Simulation summary

## monoclinic ScCoTlCl6 (C2)
r²SCAN+U+rVV10 shifted to the HSE06 gap results
long-wavelength refractive index: 1.85
optical dielectric constant: 3.43
refractive index at 589 nm: 1.90
static electronic birefringence: 0.010
birefringence (λ = 589 nm): 0.012
Abbe number V_d: 26

## rhombohedral MgCr3S6O24 (R3)
DFT-HSE06 results
maximum magnitude of the atomic-sphere moment μ(Cr): 2.46 μ_B

## monoclinic Cu2BaCs2H6 (C2/m)
r²SCAN+SOC results
valence-band spin splitting: 0.00 meV
linear spin-splitting coefficient for holes: 0.00 eV Å
SOC-induced conduction-band spin splitting: 0.00 meV
SOC-induced spin-splitting parameter α (conduction band): 0.00 eV Å

## rhombohedral Mn9W2Hf (R-3m)
DFT-r2SCAN results
logarithmic volume derivative of the magnetic moment: 2.25
B: 107 GPa

## P-3m1 SnS2(0001) on R-3c Al2O3(0001)
r²SCAN+rVV10 with HSE06 band edges results
VBM of the film relative to the substrate: -0.366 eV
CBM of the film relative to the substrate: -6.28 eV

## CsTl2AlF6 (R-3m)
DFT-HSE06 results
calculated band gap: 5.75 eV

## orthorhombic In2Fe3Si4 (Cmcm)
PET-OMat-S (machine-learned potential) results
remark: without LO-TO splitting
top zone-centre optical mode: 422 1/cm

## ScWB2 (Amm2)
DFT-r2SCAN results
enthalpy of formation: -0.58 eV/atom

## hexagonal InZnMn4C2 (P-6m2)
DFT-r2SCAN results
per-atom electron population of the occupied Mn(3d) states: 5.6
barycentre of the filled part of the Mn 3d band referenced to the Fermi energy: -2.94 eV
per-atom electron population of the occupied Zn(3d) states: 10
barycentre of the filled part of the Zn 3d band referenced to the Fermi energy: -7.16 eV
per-atom electron population of the occupied In(5s) states: 1.1
barycentre of the filled part of the In 5s band referenced to the Fermi energy: -6.55 eV

## trigonal ZnCo2Ge2 (P-3m1)
SCAN results
enthalpy of formation: -0.11 eV/atom

## TeSe3O (P1)
r²SCAN+rVV10 results
elastic shear modulus: 10.9 GPa
Young's modulus E: 26.2 GPa
lateral contraction ratio ν: 0.21
density: 4.94 g cm⁻³
B: 14.3 GPa
A^U: 1.2

## Ti3Co2Ir3 (P-62m), -3.6% uniaxial strain along [0001]
CHGNet 0.3.0 (machine-learned potential) results
lowest zone-center optical phonon frequency (negative if imaginary): 56.39 1/cm